{"formula": "NbW2Si6", "sg": "C222, no. 21", "xc": "DFT-r2SCAN", "volume of the conventional unit cell (Z = 2) [Å³]": 246.5}
{"formula": "Cd5HgS3Te3", "sg": "P3m1, no. 156", "xc": "Stillinger-Weber (force field)", "volume of the conventional unit cell [Å³]": 349.8, "number of formula units Z": 1}
{"formula": "Sr2Cu2ZnO2S2", "sg": "I4/mmm, no. 139", "xc": "DFT-HSE06", "volume of the conventional unit cell (Z = 2) [Å³]": 286.7, "volume per atom [Å³]": 15.93}
{"formula": "GeC (germanium carbide)", "sg": "P63/mmc, no. 194", "xc": "r2SCAN+D3(BJ)", "volume of the conventional unit cell [Å³]": 64.71, "number of formula units Z": 2}
{"formula": "ZrCuSiAs-type LaZnAsO", "sg": "P4/nmm", "xc": "DFT-PBEsol", "volume of the conventional unit cell (8 atoms) [Å³]": 146.8, "volume per atom [Å³]": 18.35}
{"formula": "Zr2BeAl3", "sg": "R-3m, no. 166", "xc": "DFT-r2SCAN", "volume of the conventional unit cell (hexagonal axes) [Å³]": 298.4, "number of atoms in the cell": 18}
{"formula": "BaSBr", "sg": "Immm, no. 71", "xc": "MS1", "volume of the conventional unit cell [Å³]": 436.5, "number of formula units Z": 4}
{"formula": "WNbSi3C5", "sg": "P3m1, no. 156", "xc": "PET-OMat-S (machine-learned potential)", "volume of the conventional unit cell (Z = 1) [Å³]": 117.6}